{"formula": "MgSeO4", "sg": "Pnma", "case": "point defect Cl_O, 4c site (0.12, 0.25, 0.79)", "xc": "HSE06", "transition level ε(-1/+1) measured from the VBM [eV]": 3.06, "transition level ε(-1/+1) measured down from the CBM [eV]": 2.57}
{"formula": "bismuth indium sulfide (BiInS3)", "sg": "P21/m", "case": "point defect Bi_i", "xc": "HSE06", "transition level ε(+1/+3) measured from the VBM [eV]": 1.61, "transition level ε(+1/+3) measured down from the CBM [eV]": 0.36}
{"formula": "Al2CS", "sg": "P-4m2", "case": "F on S's site", "xc": "DD-RSH-CAM", "transition level ε(0/+1) measured from the VBM [eV]": 1.49, "transition level ε(0/+1) measured down from the CBM [eV]": 0.04}
{"formula": "Cs3B6H12Se4Br", "sg": "P63mc", "case": "point defect V_H, 6c site (0.43, 0.57, 0.8)", "xc": "r²SCAN with HSE06 band edges", "transition level ε(0/+1) measured from the VBM [eV]": 2.13, "transition level ε(0/+1) measured down from the CBM [eV]": 3.49, "transition level ε(-1/0) measured from the VBM [eV]": 4.16, "transition level ε(-1/0) measured down from the CBM [eV]": 1.46}